First-principles data

formula, symmetry, theory, result
NaMn2ScO4 (sodium manganese scandium oxide), Cmmm, r2SCAN+U, conventional cell volume (Z = 2) 179.0 Å³
Br1 I1 Sr1, Pnma, r2SCAN meta-GGA, unit cell volume 406.8 Å³; number of formula units Z 4; volume per atom 33.90 Å³
Ge1 S1, Cmc2_1, rev-vdW-DF2, volume of the unit cell (Z = 4) 168.4 Å³; volume per atom 21.04 Å³
NbN, Fm-3m, DFT (PBE), cell volume 86.44 Å³; number of atoms in the cell 8; volume per atom 10.80 Å³